compound  symmetry  method  result
wurtzite-derived MgGeN$_2$  -  optB88-vdW  unit cell volume 194.3 Å³; number of atoms in the cell 16
Zr$_2$Si$_3$C$_3$Sn$_2$  R3m  rev-vdW-DF2  cell volume V (hexagonal axes, 30 atoms) 491.5 Å³; volume per atom 16.38 Å³
HfPtCuIn  F$\bar{4}$3m  r2SCAN+SOC  unit cell volume (Z = 4) 270.8 Å³
TiTaCu$_2$  Fm$\bar{3}$m  EAM (force field)  unit cell volume (16 atoms) 231.2 Å³
Sr$_6$Te$_5$Se  C2/m  GGA-PBEsol  cell volume V (Z = 2) 839.3 Å³; volume per atom 34.97 Å³
Ba$_3$Tl$_2$Pb$_7$  C2/m  r²SCAN  unit-cell volume 818.9 Å³; number of formula units Z 2
Sr$_3$LaSi$_8$  C222  DFT-LDA  unit cell volume (Z = 2) 512.6 Å³
La$_2$NBr$_3$  Ibam  r²SCAN  volume of the conventional unit cell (Z = 4) 665.5 Å³
Ag2CdTiTe4  I-42m  r²SCAN  cell volume 519.5 Å³; number of atoms in the cell 16
HfTi2N3  I4/mmm  PET-MAD-S 1.6 (machine-learned potential)  volume of the unit cell 124.6 Å³; number of formula units Z 2
cubic SiB$_6$  -  r²SCAN  unit cell volume 70.35 Å³; number of formula units Z 1
IrCu5  R32  PET-OMAD-S (machine-learned potential)  unit cell volume (hexagonal axes, 18 atoms) 214.4 Å³